First-principles data

Fe8As in R-3 | r²SCAN | maximum on-site magnetic moment: 2.77 Bohr magnetons | saturation magnetic polarisation J_s: 2.27 T | magnitude of the spin polarisation of the Fermi-level density of states: 31 % | min(E_non-FM) − E_FM: 249 meV per magnetic atom
tetragonal lithium aluminium chloride in I-4, #82 | r²SCAN | electronic dielectric constant: 2.46